r2SCAN+U run on AlCrF6 [R-3], at 600 K finished: frequency at which the normalised accumulated lattice thermal conductivity for 100 nm crystallites reaches 50% = 116 cm-1, frequency at which the normalised accumulated lattice thermal conductivity for 100 nm crystallites reaches 90% = 446 cm-1
r2SCAN+rVV10 run on La2ZrSe5 [#62], at 600 K finished: frequency at which the normalised accumulated lattice thermal conductivity for 100 nm crystallites reaches 50% = 47 cm-1, frequency at which the normalised accumulated lattice thermal conductivity for 100 nm crystallites reaches 90% = 131 cm-1
r2SCAN+rVV10 run on Bi3InTe6 [#160], at 300 K finished: frequency at which the normalised accumulated lattice thermal conductivity for 100 nm crystallites reaches 50% = 27 cm-1, frequency at which the normalised accumulated lattice thermal conductivity for 100 nm crystallites reaches 90% = 94 cm-1
DFT-r2SCAN run on NaPO3 [#2], at 300 K finished: frequency at which the normalised accumulated lattice thermal conductivity for 100 nm crystallites reaches 50% = 80 cm-1, frequency at which the normalised accumulated lattice thermal conductivity for 100 nm crystallites reaches 90% = 669 cm-1
DFT-r2SCAN run on GaTaO4 [#65], at 600 K finished: frequency at which the normalised accumulated lattice thermal conductivity for 100 nm crystallites reaches 50% = 119 cm-1, frequency at which the normalised accumulated lattice thermal conductivity for 100 nm crystallites reaches 90% = 338 cm-1
DFT-r2SCAN run on Ba2Pd(AsO4)2 [C2/m], at 600 K finished: frequency at which the normalised accumulated lattice thermal conductivity for 100 nm crystallites reaches 50% = 48 cm-1, frequency at which the normalised accumulated lattice thermal conductivity for 100 nm crystallites reaches 90% = 361 cm-1
r2SCAN+rVV10 run on Sr3TaAs3O [Pnma], at 600 K finished: frequency at which the normalised accumulated lattice thermal conductivity for 100 nm crystallites reaches 50% = 46 cm-1, frequency at which the normalised accumulated lattice thermal conductivity for 100 nm crystallites reaches 90% = 93 cm-1
r2SCAN+rVV10 run on Zn2Sn2SbP3 [#5], at 300 K finished: frequency at which the normalised accumulated lattice thermal conductivity for 100 nm crystallites reaches 50% = 58 cm-1, frequency at which the normalised accumulated lattice thermal conductivity for 100 nm crystallites reaches 90% = 120 cm-1
r2SCAN+rVV10 run on LaYS3 [Pnma], at 600 K finished: frequency at which the normalised accumulated lattice thermal conductivity for 100 nm crystallites reaches 50% = 54 cm-1, frequency at which the normalised accumulated lattice thermal conductivity for 100 nm crystallites reaches 90% = 189 cm-1
DFT-r2SCAN run on SrTiGeO5 [#14], at 600 K finished: frequency at which the normalised accumulated lattice thermal conductivity for 100 nm crystallites reaches 50% = 93 cm-1, frequency at which the normalised accumulated lattice thermal conductivity for 100 nm crystallites reaches 90% = 463 cm-1
r2SCAN+U run on BiFe2InO6 [#146], at 300 K finished: frequency at which the normalised accumulated lattice thermal conductivity for 100 nm crystallites reaches 50% = 58 cm-1, frequency at which the normalised accumulated lattice thermal conductivity for 100 nm crystallites reaches 90% = 223 cm-1
DFT-r2SCAN run on ZnBeS2 [#8], at 600 K finished: frequency at which the normalised accumulated lattice thermal conductivity for 100 nm crystallites reaches 50% = 79 cm-1, frequency at which the normalised accumulated lattice thermal conductivity for 100 nm crystallites reaches 90% = 206 cm-1
DFT-r2SCAN run on BiRuTe [#14], at 600 K finished: frequency at which the normalised accumulated lattice thermal conductivity for 100 nm crystallites reaches 50% = 57 cm-1, frequency at which the normalised accumulated lattice thermal conductivity for 100 nm crystallites reaches 90% = 121 cm-1
DFT-r2SCAN run on CaGd2O4 [Fd-3m], at 300 K finished: frequency at which the normalised accumulated lattice thermal conductivity for 100 nm crystallites reaches 50% = 68 cm-1, frequency at which the normalised accumulated lattice thermal conductivity for 100 nm crystallites reaches 90% = 151 cm-1
r2SCAN+U run on CaNi3(P2O7)2 [#14], at 300 K finished: frequency at which the normalised accumulated lattice thermal conductivity for 100 nm crystallites reaches 50% = 81 cm-1, frequency at which the normalised accumulated lattice thermal conductivity for 100 nm crystallites reaches 90% = 200 cm-1